ZrSi64 (P-43m)
functional: r²SCAN
highest phonon frequency: 528 cm-1
mean phonon frequency: 325 cm-1
Debye temperature of the mean phonon frequency: 624 K
widest phonon gap: 16 cm-1
zero point energy: 60.4 meV/atom
isochoric specific heat at 298 K: 0.688 J/(g K)

Y<sub>3</sub>PdCd<sub>2</sub> (P-3m1)
functional: MACE-MPA-0 (machine-learned potential)
elastic constant C44: 26.58 GPa
Poisson's ratio (Hill average): 0.308
longitudinal speed of sound in a polycrystal: 3.894 km/s
transverse speed of sound in a polycrystal: 2.050 km/s
elastic Debye temperature: 233.9 K